First-principles data

With DFT-PBEsol, we obtain for CuPt-ordered In2PAs a cell volume (hexagonal axes) of 321.5 Å³, a number of atoms in the cell of 12 and a volume per atom of 26.79 Å³.
Calculations on FeVNb2 (#123) with DFT-r2SCAN yield a cell volume (4 atoms) of 60.44 Å³.
With DFT-r2SCAN, we obtain for KZnAs (P-6m2) a cell volume of 79.11 Å³ and a number of atoms in the cell of 3.
With PET-OMat-S (machine-learned potential), we obtain for Sn2HgSeTe2 (P3m1) a cell volume (6 atoms) of 179.0 Å³ and a volume per atom of 29.84 Å³.
Calculations on NaKH2 (R3m) with DFT-r2SCAN yield a cell volume (hexagonal axes) of 218.1 Å³, a number of formula units Z of 3 and a volume per atom of 18.17 Å³.
Calculations on Al4SnFe5 (#123) with DFT-PBEsol yield a cell volume of 121.4 Å³ and a number of atoms in the cell of 10.
With DFT-HSE06, we obtain for In2Au2Co (#156) (remark: doubtful) a cell volume (5 atoms) of 99.70 Å³.
With PET-OMat-S (machine-learned potential), we obtain for HfBaN2 (#160) a cell volume (hexagonal axes, Z = 3) of 242.3 Å³.